Calculations on the VPd3/6H-SiC (000-1) interface with r2SCAN with HSE06 band edges (remark: this method failed its lab check) yield a Schottky barrier height for electrons of 1.16 eV and a Schottky barrier height for holes of 1.75 eV.
With r2SCAN+rVV10 with HSE06 band edges, we obtain for Ag(111) on LiF(110) (rock salt structure) a Schottky barrier height for electrons of 6.09 eV.
Calculations on the PdGa5/c-BN (110) interface with r2SCAN with HSE06 band edges (remark: this method failed its lab check) yield a Schottky barrier height for electrons of 2.23 eV and a Schottky barrier height for holes of 3.55 eV.
With r2SCAN, we obtain for cobalt replacing titanium at the interface of C54 TiSi2(010) on Si(001) (1.35×10¹⁴ cm⁻²) (remark: another sort of site lies lower; an idealized interface; this method failed its lab check) a ΦBn of 0.38 eV and a SBH for holes of 0.40 eV.
With r2SCAN+rVV10 with HSE06 band edges, we obtain for tetragonal TiAlN2 (001) [rock salt (100)]/rhombohedral AgScO2 (01-12) (remark: this method failed a lab check: a barrier's change between two metals on one substrate) a Schottky barrier height for electrons of 0.71 eV and a Schottky barrier height for holes of 2.81 eV.
Calculations on bcc chromium (111)/rhombohedral alumina (0001) with r2SCAN+rVV10 with HSE06 band edges (remark: this method failed a lab check: a barrier's change between two metals on one substrate) yield a Schottky barrier height for electrons of 3.11 eV and a Schottky barrier height for holes of 5.08 eV.
Calculations on cubic yttrium dodecaboride (110)/cubic strontium oxide (100), fit 2 with r2SCAN+rVV10 with HSE06 band edges (remark: this method failed a lab check: a barrier's change between two metals on one substrate) yield a Schottky barrier height for electrons of 0.963 eV and a Schottky barrier height for holes of 3.81 eV.
With r2SCAN+rVV10 with HSE06 band edges, we obtain for fcc cobalt (100)/rhombohedral boron (01-12), fit 2 (remark: this method failed a lab check: a barrier's change between two metals on one substrate) a Schottky barrier height for electrons of 1.20 eV and a Schottky barrier height for holes of 0.855 eV.
Calculations on cubic iron (100)/tetragonal zinc gallium selenide (100) with r2SCAN+rVV10 with HSE06 band edges (remark: this method failed a lab check: a barrier's change between two metals on one substrate) yield a Schottky barrier height for electrons of 1.33 eV and a Schottky barrier height for holes of 1.10 eV.
Calculations on the Pt3Zn/SiGe (001) interface with r2SCAN with HSE06 band edges (remark: this method failed its lab check) yield a Schottky barrier height for electrons of 0.76 eV and a Schottky barrier height for holes of 0.27 eV.
Calculations on Si(001)/TiSi(101) heterointerface with Al atoms occupying Si sites (1.69×10¹⁴ cm⁻²) with HSE06 (remark: an idealized interface; the same calculation in r2SCAN failed its lab check) yield a ΦBn of 0.70 eV and a SBH for holes of 0.46 eV.
Calculations on the aluminum/Cd2SeTe (001) interface with r2SCAN with HSE06 band edges (remark: this method failed a lab check: a barrier's change between two contacts on one III–V crystal; this method failed a lab check: a barrier's change between two nitrides or other such compounds on Si or Ge) yield a Schottky barrier height for electrons of -0.0913 eV and a Schottky barrier height for holes of 1.19 eV.
Calculations on fcc gold (110)/cubic copper(I) iodide (110) with r2SCAN+rVV10 with HSE06 band edges (remark: this method failed a lab check: a barrier's change between two metals on one substrate) yield a Schottky barrier height for electrons of 2.01 eV and a Schottky barrier height for holes of 0.550 eV.
With r2SCAN+rVV10 with HSE06 band edges, we obtain for tetragonal tantalum dioxide (100)/hexagonal zinc sulfide (0001)A [4H polytype] (remark: this method failed a lab check: a barrier's change between two metals on one substrate) a Schottky barrier height for electrons of 0.96 eV and a Schottky barrier height for holes of 2.48 eV.
Calculations on Fd-3m LiGa(111) on Fm-3m K2O(111) with r2SCAN+rVV10 with HSE06 band edges (remark: this method failed a lab check: a barrier's change between two metals on one substrate) yield a Schottky barrier height for electrons of 0.951 eV and a Schottky barrier height for holes of 2.26 eV.
Calculations on the titanium disilicide/boron arsenide (001) interface with r2SCAN with HSE06 band edges (remark: this method failed a lab check: a barrier's change between two contacts on one III–V crystal; this method failed a lab check: a barrier's change between two nitrides or other such compounds on Si or Ge) yield a Schottky barrier height for electrons of 1.27 eV and a Schottky barrier height for holes of 0.489 eV.
Calculations on Fm-3m Ag(111) on P21/c Ba2TiO4(10-1) with r2SCAN+rVV10 with HSE06 band edges (remark: this method failed a lab check: a barrier's change between two metals on one substrate) yield a Schottky barrier height for electrons of 2.46 eV and a Schottky barrier height for holes of 3.30 eV.
With r2SCAN+rVV10 with HSE06 band edges, we obtain for cubic ScPt (110)/orthorhombic AlGaN2 (010) [wurtzite (10-10)] (remark: this method failed a lab check: a barrier's change between two metals on one substrate) a Schottky barrier height for electrons of 2.00 eV and a Schottky barrier height for holes of 2.39 eV.
Calculations on the ruthenium (0001)/Hf-terminated strontium hafnate (010) (orthorhombic perovskite type) interface with r2SCAN+rVV10 with HSE06 band edges yield a Schottky barrier height for electrons of 2.55 eV.
Calculations on δ-Ni2Si (001)/tetragonal magnesium fluoride (100) with r2SCAN+rVV10 with HSE06 band edges (remark: this method failed a lab check: a barrier's change between two metals on one substrate) yield a Schottky barrier height for electrons of 2.87 eV and a Schottky barrier height for holes of 6.77 eV.
With r2SCAN with HSE06 band edges, we obtain for YAs on InAlAs2(110) (remark: this method failed a lab check: a barrier's change between two contacts on one III–V crystal; this method failed a lab check: a barrier's change between two nitrides or other such compounds on Si or Ge) a Schottky barrier height for electrons of 0.728 eV and a Schottky barrier height for holes of 0.632 eV.
Calculations on the rhodium germanide/zinc telluride (001) interface with r2SCAN with HSE06 band edges (remark: this method failed a lab check: a barrier's change between two contacts on one III–V crystal; this method failed a lab check: a barrier's change between two nitrides or other such compounds on Si or Ge) yield a Schottky barrier height for electrons of 1.46 eV and a Schottky barrier height for holes of 0.50 eV.
With r2SCAN+rVV10 with HSE06 band edges, we obtain for the nickel (111)/calcium stannate (001) (orthorhombic perovskite type) interface a Schottky barrier height for electrons of 0.61 eV.
With r2SCAN+rVV10 with HSE06 band edges, we obtain for AlB2-type yttrium disilicide (11-20)/hexagonal BaAgSb (10-10) (remark: this method failed a lab check: a barrier's change between two metals on one substrate) a Schottky barrier height for electrons of 0.585 eV and a Schottky barrier height for holes of -0.230 eV.